Computed values

With r²SCAN with spin–orbit coupling, we obtain for valence-band holes in AgZn$_{2}$GaS$_{4}$ [I$\bar{4}$2m] a Seebeck coefficient at 600 K (doping 1e+18 per cm³) of 741 μV/K, a Seebeck coefficient at 600 K (doping 1e+19 per cm³) of 543 μV/K, a Seebeck coefficient at 600 K (doping 1e+20 per cm³) of 348 μV/K and a Seebeck coefficient at 600 K (doping 1e+21 per cm³) of 168 μV/K.
Calculations on Sr$_{3}$Cu$_{2}$Zn$_{4}$ [C2/m] with r²SCAN yield a resistivity times mean free path along worst axis of 31.6 ×10⁻¹⁶ Ω m².
With r²SCAN, we obtain for KBe$_{2}$AsH$_{2}$ [Cmcm] an electrons per atom (filled shells, K 3p) of 6.0, a band centre from the valence band top (filled shells, K 3p) of -14.09 eV, an electrons per atom (filled shells, As 4s) of 1.4, a band centre from the valence band top (filled shells, As 4s) of -9.36 eV, an electrons per atom (filled shells, As 4p) of 3.9 and a band centre from the valence band top (filled shells, As 4p) of -1.51 eV.
Calculations on a (111)-oriented surface of Ti$_{3}$Fe$_{3}$N [Fd$\bar{3}$m] with r²SCAN yield a surface energy of 2.3 J/m2.
Calculations on the point defect Zn$_\text{i}$ in anatase (TiO$_{2}$) with r²SCAN with HSE06 band edges (remark: further charges may be stable) yield a transition level below conduction band (+2/+1) of 0.02 eV and a transition level below conduction band (+1/0) of 0.00 eV.
With HLE17, we obtain for C6H8As2 [P21/c] (at 8 GPa) a calculated smallest direct gap of 1.094 eV.
Calculations on La8Bi2Te4SeS [C2/m] with r²SCAN yield an energy of formation of -1.8 eV/atom.
Calculations on Ba3Pd2Cu2 [C2/m] with r²SCAN (remark: metallic, and in good metals electrons carry most of the heat) yield a bulk over shear modulus of 2.15, a longitudinal sound speed of 2.97 km/s, a transverse sound speed of 1.59 km/s, a mean sound speed of 1.78 km/s, a Debye temperature of 174 K and a minimum lattice thermal conductivity of 0.37 W/(m K).